Simulation summary

Within DFT (r2SCAN), hexagonal InCu2Ag (P-6m2) is found to have a cell volume (4 atoms) of 70.93 Å³ and a volume per atom of 17.73 Å³.
tetragonal AlPd3 (P4/mbm) was studied in DFT-PBEsol, where its unit cell volume (Z = 2) equals 114.5 Å³ and its volume per atom equals 14.31 Å³.
Within hybrid DFT (HSE06), tetragonal AgPN2 (I-42d) is found to have a volume of the conventional unit cell of 175.1 Å³ and a number of atoms in the cell of 16.
Within DFT-PBE, GaAlAs2 (P3m1) is found to have a volume of the conventional unit cell of 94.63 Å³, a number of formula units Z of 1 and a volume per atom of 23.66 Å³.
Within DFT (r2SCAN), triclinic Al3Sc2Gd3O12 (P1) is found to have a unit cell volume (20 atoms) of 213.8 Å³.
Within DFT (r2SCAN), Ni5Si (C2/m) (remark: doubtful) is found to have a volume of the conventional unit cell (Z = 2) of 125.3 Å³.
Within BLYP, monoclinic Zn3MgO4 (Cm) is found to have a unit cell volume of 406.6 Å³ and a number of atoms in the cell of 32.
orthorhombic AlIn3O6 (Cmc21) was studied in hybrid DFT (HSE06), where its conventional cell volume equals 477.5 Å³, its number of formula units Z equals 4 and its volume per atom equals 11.94 Å³.
orthorhombic SnHfSiGeO8 (Cmm2) was studied in DFT (r2SCAN), where its unit cell volume (Z = 2) equals 249.6 Å³.
Within r2SCAN+rVV10, tetragonal La9Sb5O5 (P4/n) is found to have a volume of the conventional unit cell (38 atoms) of 1016 Å³.
orthorhombic HgCdSSe (Pmm2) was studied in r2SCAN+rVV10, where its unit cell volume equals 108.5 Å³ and its number of formula units Z equals 1.
AgAlSe2 (P-4m2) was studied in B1WC, where its cell volume (4 atoms) equals 95.67 Å³.
Within DFT (r2SCAN), rhombohedral CsAsBr6 (R-3) is found to have a unit cell volume (hexagonal axes) of 815.0 Å³ and a number of formula units Z of 3.
Ca4Ni4Si3Ge (R3) was studied in hybrid DFT (HSE06), where its unit cell volume (hexagonal axes) equals 691.4 Å³ and its number of formula units Z equals 3.
orthorhombic Sc2C (Pnnm) was studied in MS-B86bl, where its volume of the conventional unit cell (Z = 2) equals 104.1 Å³ and its volume per atom equals 17.36 Å³.
InU2Se6 (Immm) was studied in DFT (r2SCAN), where its unit cell volume equals 493.9 Å³, its number of formula units Z equals 2 and its volume per atom equals 27.44 Å³.